First-principles data

compound & symmetry & method & energy above hull [meV/atom] & cohesive energy [eV/atom] & density [g/cm³] \\
\hline
CaCuSeF & P4/nmm & r2SCAN & 11 & 4.57 & 5.13 \\